Simulation summary

PET-OMAD-S (machine-learned potential) gives NbIr [P21/m] a cell volume (Z = 2) of 62.89 Å³. r2SCAN meta-GGA predicts that scheelite-type rubidium periodate has a conventional cell volume (Z = 4) of 457.7 Å³ and a volume per atom of 19.07 Å³. LAK gives rocksalt ytterbium monosulfide a volume of the unit cell of 178.7 Å³, a number of formula units Z of 4 and a volume per atom of 22.34 Å³. r2SCAN meta-GGA gives rhombohedral Al4GaPAs4 [R3m, #160] a conventional cell volume (hexagonal axes) of 670.4 Å³ and a number of formula units Z of 3. r2SCAN meta-GGA gives rhombohedral Pt3Mg2O8 [R-3m, #166] a unit cell volume (hexagonal axes) of 457.9 Å³ and a number of atoms in the cell of 39. r²SCANh predicts that orthorhombic NbBaLiSe4 [I222, #23] has a unit cell volume of 424.8 Å³ and a number of atoms in the cell of 14. r2SCAN meta-GGA predicts that monoclinic Nb2Sn2O7 [C2/m, #12] has a unit cell volume of 314.4 Å³, a number of atoms in the cell of 22 and a volume per atom of 14.29 Å³. rev-vdW-DF2 predicts that hexagonal ZnS (zinc(II) sulfide) [P63/mmc, #194] has a cell volume of 67.05 Å³ and a number of formula units Z of 2. r2SCAN meta-GGA predicts that orthorhombic InCu5Ca [Pnma, #62] has a unit cell volume of 432.0 Å³, a number of atoms in the cell of 28 and a volume per atom of 15.43 Å³. PET-OMAD-S (machine-learned potential) gives tetragonal SnSrCs2Cl6 [P4/mmm, #123] a unit cell volume of 344.9 Å³, a number of atoms in the cell of 10 and a volume per atom of 34.49 Å³. MS1 predicts that tetragonal AlPd2TiSr [I-4m2, #119] has a volume of the unit cell of 206.2 Å³, a number of formula units Z of 2 and a volume per atom of 20.62 Å³. GGA-PBEsol gives trigonal Mg2BaP2O8 [P-3, #147] a unit-cell volume of 197.9 Å³ and a number of atoms in the cell of 13.